| Crystal | Symmetry | Case | Theory | Result |
|---|---|---|---|---|
| tetragonal Sr$_2$FeIr$_4$Ge$_3$ | P$\bar{4}$m2, No. 115 | -1.5% uniaxial deformation along [110] | DFT-PBEsol | DOS near E$_F$ (about ±0.2 eV) 0.591 states/eV per atom; spin polarization near E$_F$ -33.61 %; maximum local spin moment 2.750 Bohr magnetons; energy difference ΔE with respect to the unstrained lattice 2.011 meV per atom; uniaxial stress σ (positive in tension) -2.353 GPa |
| cubic Pd$_3$AuB | Pm$\bar{3}$m, No. 221 | - | DFT-r2SCAN | principal component of the electric field gradient at the palladium site 2.34 ×10²¹ V/m²; Pd-site field-gradient asymmetry parameter 0.00; absolute value of the nuclear quadrupole coupling constant of palladium 37.3 MHz; frequency of the uppermost Pd NQR line 11.2 MHz; principal component of the electric field gradient at the gold site 0.00 ×10²¹ V/m²; principal component of the electric field gradient at the boron site 0.00 ×10²¹ V/m² |